Computed values

Within r2SCAN meta-GGA, orthorhombic InB3N3P [Amm2] is found to have an average volume per atom of 14.5 A^3/atom.
monoclinic Rb2TeF7 [C2/c] was studied in r2SCAN meta-GGA, where its energy above the convex hull equals 43 meV atom⁻¹, its E_coh equals 3.50 eV/atom, its density equals 4.18 g/cc and its formation energy per atom including spin-orbit coupling equals -2.496 eV/atom.
Li on Mg's site in Cu2MgSiTe3S [Cm] was studied in r2SCAN+rVV10 with HSE06 band edges, where its (0/−1) CTL above the VBM equals 0.06 eV and its (0/−1) CTL below the CBM equals 1.66 eV.
Within r2SCAN meta-GGA, tetragonal MnNi9Zn2 [P4/mmm] is found to have a g(EF) of 0.69 per eV per atom.
orthorhombic Ba3Bi2O [Cmcm] was studied in r2SCAN+rVV10, where its ε′(633 nm) equals 4.9 and its imaginary dielectric function ε2(633 nm) equals 2.4.
V on Bi's site in rhombohedral AgBiSe2 [R-3m] was studied in r2SCAN with HSE06 band edges, where its (0/−1) CTL above the VBM equals 0.40 eV and its (0/−1) CTL below the CBM equals 0.33 eV.
Within r2SCAN meta-GGA, orthorhombic Gd3CoGe2 [Pnma] is found to have a mean formation energy of a set of vacancies of 1.87 eV.
trigonal HfNbS4 [P-3m1] was studied in HSE03, where its density of electronic states g(E) within roughly 0.4 eV on either side of the Fermi level equals 0.304 states/eV per atom.